First-principles data

Task: estimate the r²SCAN+rVV10 result for Fr2ErAgBr6 (Fm-3m).
Answer: shortest Er–Br distance 2.75 angstrom, shortest Ag–Br distance 2.83 angstrom and shortest Fr–Br distance 3.94 angstrom